Simulation summary

Compound; Symmetry; Case; Theory; Result; experimental value
CaZn2P2; P-3m1; -; PBE; harmonic average of the effective mass of holes over crystal directions 0.224 m₀; -
kesterite CZTSe; I-4; -; HSE06; calculated direct gap Eg^dir 0.78 eV; band gap 1.0 eV (kesterite, approximate value)
Na2SrSnI6; P21/m; -; r2SCAN; volume 50 Å^3/atom; -
Cs3VS4; Pnma; -; r2SCAN+rVV10; ΔHf -1.5 eV per atom; -
Bi(IO3)3; R-3; -; r2SCAN+rVV10; "lowest zone-centre optical mode frequency 49 cm^-1; highest zone-centre phonon wavenumber with the longitudinal-optical (LO) correction 815 cm^-1; minimum principal static dielectric constant εs,min 7.81"; -
aluminum nitride; -; at p = 4.5 GPa; PBEsol; relative change in volume ΔV/V0 -2.117 %; -
CuAlTe2; R-3m; -; PBE; lowest optical-branch frequency at the BZ center (negative for an imaginary mode) 46.76 cm^-1; -
gallium nitride; -; -2% uniaxial strain parallel to [0001]; AM05; "E_strain 4.737 meV per atom; uniaxial stress (tension positive) -6.617 GPa"; -
lithium platinate; C2/m; spin-restricted; r2SCAN; volume 9 Å^3/atom; -
Lu3Ta2N5; R-3m; -; r2SCAN; magnetic moment per atom 0.0 μ_B/atom; -
BaSrRh2Sn2; P4/nmm; -; r2SCAN; "density 6.69 g/cm3; cohesive energy of the solid 4.20 eV per atom; DOS at the Fermi level 0.79 per eV per atom"; -
lanthanum nickel manganite; P21/c; -; r2SCAN; magnetic moment per atom 0.5 μ_B/atom; saturation moment per atom 0.496 μB (double perovskite, ceramic, low temperature)
ScInBr6; R3; -; HSE06; calculated bandgap 3.8 eV; -
lithium tetrasilicate; P2; -; r2SCAN+rVV10; "density 2.11 g/cm3; energy relative to competing phases 44 meV per atom; cohesive energy of the solid 6.11 eV per atom"; -
MgTi4C2S; P-6m2; -; r2SCAN; "energy relative to competing phases 34 meV per atom; DOS at the Fermi level 0.45 per eV per atom"; -
SnGeSi2O8; Imm2; -; mBJ; harmonic average of the effective mass of holes over crystal directions 1.587 m₀; -